| Crystal | Space group | Theory | E_above_hull [meV atom⁻¹] | E_coh per atom [eV atom⁻¹] | N(EF) [per eV per atom] | Sommerfeld parameter γ from the bare DOS at EF [mJ/(mol K²)] | Volumetric mass density [g/cm^3] |
|---|---|---|---|---|---|---|---|
| ordered LaZn2In1.5Ga0.5 | P-4m2, no. 115 | r2SCAN | 54 | 2.86 | 0.30 | 3.55 | 7.16 |